{"formula": "Ca3Mn2Si4O14", "sg": "No. 15", "case": "temperature: 300 K", "xc": "r2SCAN+U", "phonon frequency at which cumulative κ_lat reaches 50% of the total [cm⁻¹]": 71, "phonon frequency at which cumulative κ_lat reaches 90% of the total [cm⁻¹]": 313}
{"formula": "AsSeI", "sg": "No. 14", "case": "temperature: 300 K", "xc": "r2SCAN+rVV10", "phonon frequency at which cumulative κ_lat reaches 50% of the total [cm⁻¹]": 31, "phonon frequency at which cumulative κ_lat reaches 90% of the total [cm⁻¹]": 71}
{"formula": "scandium monosilicate", "sg": "No. 141", "case": "temperature: 300 K", "xc": "r2SCAN", "phonon frequency at which cumulative κ_lat reaches 50% of the total [cm⁻¹]": 106, "phonon frequency at which cumulative κ_lat reaches 90% of the total [cm⁻¹]": 253}
{"formula": "Ga3AlN4", "sg": "Cm", "case": "at 300 K", "xc": "r2SCAN", "phonon frequency at which cumulative κ_lat reaches 50% of the total [cm⁻¹]": 90, "phonon frequency at which cumulative κ_lat reaches 90% of the total [cm⁻¹]": 185}
{"formula": "dibismuth tetroxide", "sg": "No. 15", "case": "temperature: 300 K", "xc": "r2SCAN", "phonon frequency at which cumulative κ_lat reaches 50% of the total [cm⁻¹]": 47, "phonon frequency at which cumulative κ_lat reaches 90% of the total [cm⁻¹]": 163}
{"formula": "Sr3V(BO3)3", "sg": "No. 148", "case": "temperature: 300 K", "xc": "r2SCAN+U", "phonon frequency at which cumulative κ_lat reaches 50% of the total [cm⁻¹]": 61, "phonon frequency at which cumulative κ_lat reaches 90% of the total [cm⁻¹]": 159}
{"formula": "rubidium lanthanum selenide (RbLaSe2)", "sg": "No. 166", "case": "temperature: 300 K", "xc": "r2SCAN+rVV10", "phonon frequency at which cumulative κ_lat reaches 50% of the total [cm⁻¹]": 53, "phonon frequency at which cumulative κ_lat reaches 90% of the total [cm⁻¹]": 107}
{"formula": "cubic strontium difluoride", "sg": "No. 225", "case": "temperature: 300 K", "xc": "r2SCAN", "phonon frequency at which cumulative κ_lat reaches 50% of the total [cm⁻¹]": 77, "phonon frequency at which cumulative κ_lat reaches 90% of the total [cm⁻¹]": 225}
{"formula": "rubidium vanadium sulfide (RbV5S8)", "sg": "No. 8", "case": "temperature: 300 K", "xc": "r2SCAN", "phonon frequency at which cumulative κ_lat reaches 50% of the total [cm⁻¹]": 54, "phonon frequency at which cumulative κ_lat reaches 90% of the total [cm⁻¹]": 140}
{"formula": "calcium manganese nitride (Ca3MnN3)", "sg": "No. 63", "case": "temperature: 300 K", "xc": "r2SCAN", "phonon frequency at which cumulative κ_lat reaches 50% of the total [cm⁻¹]": 85, "phonon frequency at which cumulative κ_lat reaches 90% of the total [cm⁻¹]": 208}
{"formula": "copper iron diselenide", "sg": "No. 111", "case": "temperature: 300 K", "xc": "r2SCAN", "phonon frequency at which cumulative κ_lat reaches 50% of the total [cm⁻¹]": 28, "phonon frequency at which cumulative κ_lat reaches 90% of the total [cm⁻¹]": 57}
{"formula": "TaO2", "sg": "I41/a", "case": "at 300 K", "xc": "r2SCAN", "phonon frequency at which cumulative κ_lat reaches 50% of the total [cm⁻¹]": 70, "phonon frequency at which cumulative κ_lat reaches 90% of the total [cm⁻¹]": 220}
{"formula": "C2H6N4O4PRb", "sg": "No. 43", "case": "temperature: 300 K", "xc": "r2SCAN+rVV10", "phonon frequency at which cumulative κ_lat reaches 50% of the total [cm⁻¹]": 43}
{"formula": "Zn2GeSiAs4", "sg": "I-4", "case": "at 300 K", "xc": "r2SCAN", "phonon frequency at which cumulative κ_lat reaches 50% of the total [cm⁻¹]": 48, "phonon frequency at which cumulative κ_lat reaches 90% of the total [cm⁻¹]": 103}
{"formula": "cadmium uranium oxide (Cd2UO5)", "sg": "No. 15", "case": "temperature: 300 K", "xc": "r2SCAN", "phonon frequency at which cumulative κ_lat reaches 50% of the total [cm⁻¹]": 50, "phonon frequency at which cumulative κ_lat reaches 90% of the total [cm⁻¹]": 499}
{"formula": "AgInGeTe4", "sg": "No. 82", "case": "temperature: 600 K", "xc": "r2SCAN+rVV10", "phonon frequency at which cumulative κ_lat reaches 50% of the total [cm⁻¹]": 26, "phonon frequency at which cumulative κ_lat reaches 90% of the total [cm⁻¹]": 47}
{"formula": "intermetallic Mg2ZnBi2", "sg": "No. 72", "case": "temperature: 300 K", "xc": "r2SCAN+rVV10", "phonon frequency at which cumulative κ_lat reaches 50% of the total [cm⁻¹]": 24, "phonon frequency at which cumulative κ_lat reaches 90% of the total [cm⁻¹]": 54}
{"formula": "manganese chromium oxide (Mn5CrO8)", "sg": "No. 12", "case": "temperature: 300 K", "xc": "r2SCAN+U", "phonon frequency at which cumulative κ_lat reaches 50% of the total [cm⁻¹]": 75, "phonon frequency at which cumulative κ_lat reaches 90% of the total [cm⁻¹]": 198}
{"formula": "magnesium nickel manganese oxide (MgNiMn3O8)", "sg": "No. 166", "case": "temperature: 600 K", "xc": "r2SCAN+U", "phonon frequency at which cumulative κ_lat reaches 50% of the total [cm⁻¹]": 92, "phonon frequency at which cumulative κ_lat reaches 90% of the total [cm⁻¹]": 292}
{"formula": "manganic fluoride", "sg": "No. 15", "case": "temperature: 600 K", "xc": "r2SCAN+U", "phonon frequency at which cumulative κ_lat reaches 50% of the total [cm⁻¹]": 80, "phonon frequency at which cumulative κ_lat reaches 90% of the total [cm⁻¹]": 317}
{"formula": "mercury pyroantimonate pyrochlore", "case": "temperature: 300 K", "xc": "r2SCAN", "phonon frequency at which cumulative κ_lat reaches 50% of the total [cm⁻¹]": 45, "phonon frequency at which cumulative κ_lat reaches 90% of the total [cm⁻¹]": 188}
{"formula": "NaCrSeS", "sg": "No. 160", "case": "temperature: 600 K", "xc": "r2SCAN", "phonon frequency at which cumulative κ_lat reaches 50% of the total [cm⁻¹]": 88, "phonon frequency at which cumulative κ_lat reaches 90% of the total [cm⁻¹]": 151}
{"formula": "chalcopyrite zinc tin diarsenide", "case": "temperature: 600 K", "xc": "r2SCAN+rVV10", "phonon frequency at which cumulative κ_lat reaches 50% of the total [cm⁻¹]": 40, "phonon frequency at which cumulative κ_lat reaches 90% of the total [cm⁻¹]": 99}
{"formula": "SrCaMgAsP", "sg": "No. 36", "case": "temperature: 300 K", "xc": "r2SCAN+rVV10", "phonon frequency at which cumulative κ_lat reaches 50% of the total [cm⁻¹]": 51, "phonon frequency at which cumulative κ_lat reaches 90% of the total [cm⁻¹]": 136}
{"formula": "MnPdTeO6", "sg": "No. 163", "case": "temperature: 600 K", "xc": "r2SCAN+U", "phonon frequency at which cumulative κ_lat reaches 50% of the total [cm⁻¹]": 80, "phonon frequency at which cumulative κ_lat reaches 90% of the total [cm⁻¹]": 189}
{"formula": "Ba2CoTeO6", "sg": "No. 225", "case": "temperature: 600 K", "xc": "r2SCAN+U", "phonon frequency at which cumulative κ_lat reaches 50% of the total [cm⁻¹]": 72, "phonon frequency at which cumulative κ_lat reaches 90% of the total [cm⁻¹]": 293}
{"formula": "beta-tellurium(VI) oxide", "case": "temperature: 600 K", "xc": "r2SCAN", "phonon frequency at which cumulative κ_lat reaches 50% of the total [cm⁻¹]": 107, "phonon frequency at which cumulative κ_lat reaches 90% of the total [cm⁻¹]": 184}
{"formula": "potassium palladium arsenide (K2PdAs2)", "sg": "No. 63", "case": "temperature: 300 K", "xc": "r2SCAN+rVV10", "phonon frequency at which cumulative κ_lat reaches 50% of the total [cm⁻¹]": 26, "phonon frequency at which cumulative κ_lat reaches 90% of the total [cm⁻¹]": 87}
{"formula": "Cu2ZnGeSe2S2", "sg": "No. 42", "case": "temperature: 600 K", "xc": "r2SCAN", "phonon frequency at which cumulative κ_lat reaches 50% of the total [cm⁻¹]": 35, "phonon frequency at which cumulative κ_lat reaches 90% of the total [cm⁻¹]": 80}
{"formula": "reidite (zirconium(IV) silicate)", "sg": "No. 88", "case": "temperature: 300 K", "xc": "r2SCAN", "phonon frequency at which cumulative κ_lat reaches 50% of the total [cm⁻¹]": 102, "phonon frequency at which cumulative κ_lat reaches 90% of the total [cm⁻¹]": 313}
{"formula": "zinc telluride", "sg": "No. 181", "case": "temperature: 300 K", "xc": "r2SCAN+rVV10", "phonon frequency at which cumulative κ_lat reaches 50% of the total [cm⁻¹]": 40, "phonon frequency at which cumulative κ_lat reaches 90% of the total [cm⁻¹]": 93}
{"formula": "Cd2FeGeO4", "sg": "No. 1", "case": "temperature: 300 K", "xc": "r2SCAN+U", "phonon frequency at which cumulative κ_lat reaches 50% of the total [cm⁻¹]": 39, "phonon frequency at which cumulative κ_lat reaches 90% of the total [cm⁻¹]": 166}